Computed values

Within r2SCAN, PdInGa<sub>5</sub> (P4/mmm, tetragonal) is found to have a permittivity at 633 nm (ε1) of -38 and a permittivity at 633 nm (ε2) of 23.

Within r2SCAN, Zr<sub>6</sub>NiZn<sub>2</sub> (P-62m, hexagonal) is found to have a permittivity at 633 nm (ε1) of 0.86 and a permittivity at 633 nm (ε2) of 26.

Within r2SCAN, Ni<sub>2</sub>ZnSi (P4/mmm, tetragonal) is found to have a permittivity at 633 nm (ε1) of -3.2 and a permittivity at 633 nm (ε2) of 8.9.

Within r2SCAN, Ta<sub>8</sub>VGa<sub>2</sub> (C2/m, monoclinic) is found to have a permittivity at 633 nm (ε1) of 0.25 and a permittivity at 633 nm (ε2) of 26.